formula & symmetry & case & method & remark & result \\
\hline
Na$_{2}$PdC$_{2}$ (sodium palladium carbide) & No. 164 & at 300 K & r²SCAN & - & phonon thermal conductivity in the c direction inside one 100 nm grain 11 W m-1 K-1 \\
Tb$_{3}$WO$_{6}$(BO$_{3}$) & No. 173 & at 300 K & r²SCAN & - & a-axis lattice thermal conductivity of a single 100 nm grain 2.0 W m-1 K-1; single-grain lattice thermal conductivity κ$_{l}$ (b axis, 100 nm grain) 2.0 W m-1 K-1; phonon thermal conductivity in the c direction inside one 100 nm grain 2.6 W m-1 K-1 \\
SnCuLa3Se7 & P6_3 & calculated at 600 K & r2SCAN+rVV10 & - & a-axis lattice thermal conductivity of a single 100 nm grain 0.60 W m-1 K-1; single-grain lattice thermal conductivity κ$_{l}$ (b axis, 100 nm grain) 0.60 W m-1 K-1; phonon thermal conductivity in the c direction inside one 100 nm grain 0.62 W m-1 K-1 \\
YSc$_{2}$AlS$_{6}$ (yttrium scandium aluminum sulfide) & No. 146 & at 300 K & r²SCAN & - & a-axis lattice thermal conductivity of a single 100 nm grain 2.1 W m-1 K-1; single-grain lattice thermal conductivity κ$_{l}$ (b axis, 100 nm grain) 2.1 W m-1 K-1; phonon thermal conductivity in the c direction inside one 100 nm grain 2.5 W m-1 K-1 \\
Na5AmO6 & C2/m & at 300 K & r²SCAN & - & a-axis lattice thermal conductivity of a single 100 nm grain 2.0 W m-1 K-1; single-grain lattice thermal conductivity κ$_{l}$ (b axis, 100 nm grain) 2.0 W m-1 K-1; phonon thermal conductivity in the c direction inside one 100 nm grain 2.1 W m-1 K-1 \\
delafossite silver ferrite & No. 166 & at 600 K & r2SCAN+U & - & a-axis lattice thermal conductivity of a single 100 nm grain 6.2 W m-1 K-1; single-grain lattice thermal conductivity κ$_{l}$ (b axis, 100 nm grain) 6.2 W m-1 K-1; phonon thermal conductivity in the c direction inside one 100 nm grain 7.5 W m-1 K-1 \\
zinc selenite (ZnSeO$_{3}$) & No. 61 & at 300 K & r²SCAN & - & a-axis lattice thermal conductivity of a single 100 nm grain 2.4 W m-1 K-1; single-grain lattice thermal conductivity κ$_{l}$ (b axis, 100 nm grain) 2.0 W m-1 K-1; phonon thermal conductivity in the c direction inside one 100 nm grain 1.2 W m-1 K-1 \\
Sr$_{2}$PbF$_{6}$ (strontium lead fluoride) & No. 71 & at 300 K & r²SCAN & - & a-axis lattice thermal conductivity of a single 100 nm grain 2.5 W m-1 K-1; single-grain lattice thermal conductivity κ$_{l}$ (b axis, 100 nm grain) 1.8 W m-1 K-1; phonon thermal conductivity in the c direction inside one 100 nm grain 1.7 W m-1 K-1 \\
alpha′-gallium sesquisulfide & No. 9 & at 300 K & r²SCAN & - & a-axis lattice thermal conductivity of a single 100 nm grain 4.9 W m-1 K-1; single-grain lattice thermal conductivity κ$_{l}$ (b axis, 100 nm grain) 3.8 W m-1 K-1; phonon thermal conductivity in the c direction inside one 100 nm grain 5.2 W m-1 K-1 \\
Co2(AsO4)Cl & P21/m & at 300 K & r2SCAN+U & - & a-axis lattice thermal conductivity of a single 100 nm grain 3.1 W m-1 K-1; single-grain lattice thermal conductivity κ$_{l}$ (b axis, 100 nm grain) 3.3 W m-1 K-1; phonon thermal conductivity in the c direction inside one 100 nm grain 1.7 W m-1 K-1 \\
InMoO$_{4}$ (indium molybdenum oxide) & No. 65 & at 300 K & r2SCAN+U & - & a-axis lattice thermal conductivity of a single 100 nm grain 11 W m-1 K-1; single-grain lattice thermal conductivity κ$_{l}$ (b axis, 100 nm grain) 7.0 W m-1 K-1; phonon thermal conductivity in the c direction inside one 100 nm grain 19 W m-1 K-1 \\
CuNi$_{2}$(PO$_{4}$)$_{2}$ & No. 14 & at 600 K & r2SCAN+U & - & a-axis lattice thermal conductivity of a single 100 nm grain 3.5 W m-1 K-1; single-grain lattice thermal conductivity κ$_{l}$ (b axis, 100 nm grain) 3.3 W m-1 K-1; phonon thermal conductivity in the c direction inside one 100 nm grain 3.4 W m-1 K-1 \\
Ba$_{2}$MgC$_{6}$O$_{6}$N$_{6}$ & No. 148 & at 600 K & r²SCAN & - & a-axis lattice thermal conductivity of a single 100 nm grain 2.0 W m-1 K-1; single-grain lattice thermal conductivity κ$_{l}$ (b axis, 100 nm grain) 2.0 W m-1 K-1; phonon thermal conductivity in the c direction inside one 100 nm grain 1.2 W m-1 K-1 \\
TaTe4 & P4/ncc & at 600 K & r2SCAN+rVV10 & metallic, and in good metals electrons carry most of the heat; the lattice part leaves out scattering by electrons, so may be too high & a-axis lattice thermal conductivity of a single 100 nm grain 0.97 W m-1 K-1; single-grain lattice thermal conductivity κ$_{l}$ (b axis, 100 nm grain) 0.97 W m-1 K-1; phonon thermal conductivity in the c direction inside one 100 nm grain 2.0 W m-1 K-1 \\
MgMn2(BO3)2 & R-3 & at 300 K & r2SCAN+U & - & a-axis lattice thermal conductivity of a single 100 nm grain 3.8 W m-1 K-1; single-grain lattice thermal conductivity κ$_{l}$ (b axis, 100 nm grain) 3.8 W m-1 K-1; phonon thermal conductivity in the c direction inside one 100 nm grain 3.1 W m-1 K-1 \\
In$_{2}$SnSiP$_{4}$ & No. 42 & at 600 K & r²SCAN & metallic, and in good metals electrons carry most of the heat; the lattice part leaves out scattering by electrons, so may be too high & a-axis lattice thermal conductivity of a single 100 nm grain 2.4 W m-1 K-1; single-grain lattice thermal conductivity κ$_{l}$ (b axis, 100 nm grain) 2.3 W m-1 K-1; phonon thermal conductivity in the c direction inside one 100 nm grain 1.9 W m-1 K-1 \\
In2Se2S & C2/m & at 300 K & r2SCAN+rVV10 & - & a-axis lattice thermal conductivity of a single 100 nm grain 0.45 W m-1 K-1; single-grain lattice thermal conductivity κ$_{l}$ (b axis, 100 nm grain) 2.9 W m-1 K-1; phonon thermal conductivity in the c direction inside one 100 nm grain 1.6 W m-1 K-1 \\
α-vanadium(IV) oxide sulfate & - & at 600 K & r2SCAN+U+rVV10 & - & a-axis lattice thermal conductivity of a single 100 nm grain 6.5 W m-1 K-1; single-grain lattice thermal conductivity κ$_{l}$ (b axis, 100 nm grain) 6.5 W m-1 K-1; phonon thermal conductivity in the c direction inside one 100 nm grain 2.5 W m-1 K-1 \\
ScIn(PO$_{4}$)$_{2}$ & No. 119 & at 300 K & r²SCAN & - & a-axis lattice thermal conductivity of a single 100 nm grain 6.2 W m-1 K-1; single-grain lattice thermal conductivity κ$_{l}$ (b axis, 100 nm grain) 6.2 W m-1 K-1; phonon thermal conductivity in the c direction inside one 100 nm grain 7.9 W m-1 K-1 \\
ordered W$_{0.5}$Mo$_{0.5}$F$_{3}$ & No. 148 & at 300 K & r2SCAN+U & - & a-axis lattice thermal conductivity of a single 100 nm grain 4.4 W m-1 K-1; single-grain lattice thermal conductivity κ$_{l}$ (b axis, 100 nm grain) 4.4 W m-1 K-1; phonon thermal conductivity in the c direction inside one 100 nm grain 6.9 W m-1 K-1 \\
Cs$_{2}$NaVO$_{4}$ (cesium sodium vanadium oxide) & No. 11 & at 300 K & r²SCAN & - & a-axis lattice thermal conductivity of a single 100 nm grain 0.75 W m-1 K-1; single-grain lattice thermal conductivity κ$_{l}$ (b axis, 100 nm grain) 0.87 W m-1 K-1; phonon thermal conductivity in the c direction inside one 100 nm grain 0.67 W m-1 K-1 \\
ordered In$_{0.5}$Al$_{0.5}$As & No. 160 & at 300 K & r2SCAN+rVV10 & - & a-axis lattice thermal conductivity of a single 100 nm grain 12 W m-1 K-1; single-grain lattice thermal conductivity κ$_{l}$ (b axis, 100 nm grain) 12 W m-1 K-1; phonon thermal conductivity in the c direction inside one 100 nm grain 7.6 W m-1 K-1 \\
PdAu2F8 & P21/c & at 600 K & r²SCAN & - & a-axis lattice thermal conductivity of a single 100 nm grain 0.49 W m-1 K-1; single-grain lattice thermal conductivity κ$_{l}$ (b axis, 100 nm grain) 1.2 W m-1 K-1; phonon thermal conductivity in the c direction inside one 100 nm grain 0.97 W m-1 K-1 \\
CdZnTeSe & R3m & at 300 K & r2SCAN+rVV10 & - & a-axis lattice thermal conductivity of a single 100 nm grain 3.6 W m-1 K-1; single-grain lattice thermal conductivity κ$_{l}$ (b axis, 100 nm grain) 3.6 W m-1 K-1; phonon thermal conductivity in the c direction inside one 100 nm grain 2.9 W m-1 K-1 \\